Calculated properties

hexagonal Ta₂AlC(0001) grown on orthorhombic ZrGeTe₄(010) by r2SCAN+rVV10 (remark: this method failed a lab check: work of separation) → work of separation 2.35 J/m^2
tetragonal Mn₂Au(001) grown on tetragonal WO₃(001) by r2SCAN+rVV10 (remark: this method failed a lab check: work of separation) → work of separation 1.84 J/m^2
cubic Na₂Se(111) grown on cubic InP(111)B, fit 2 by r2SCAN+rVV10 → work of separation 0.730 J/m^2, shortest interatomic distance across the interface 2.65 Å, interfacial dipole -1.85 eV
cubic K₂O(111) grown on trigonal Sm₂O₂Se(011̄1), fit 2 by r2SCAN+rVV10 → work of separation 0.459 J/m^2, shortest interatomic distance across the interface 2.13 Å, interfacial dipole -1.71 eV
Ti₂N(110) covered by Ta(110) by r2SCAN+rVV10 → work of separation 3.87 J/m^2, adhesion energy W_ad (capped at twice the metal's surface energy) 3.87 J/m^2, contact angle (CA) 69.3 °, equilibrium interfacial distance d_0 1.69 Å
I4/mmm K2HgO2(110) on Cmcm Ta3N5(001) by r2SCAN+rVV10 → work of separation 1.75 J/m^2, shortest interatomic distance across the interface 2.13 Å, interfacial dipole -2.06 eV
cubic TiN(100) grown on tetragonal AgIn₅Se₈(001) by r2SCAN+rVV10 (remark: this method failed a lab check: work of separation) → work of separation 0.751 J/m^2
monoclinic MoO₂(100) grown on tetragonal CdZnTe₂(100) [zincblende (110)] by r2SCAN+rVV10 (remark: this method failed a lab check: work of separation) → work of separation 0.451 J/m^2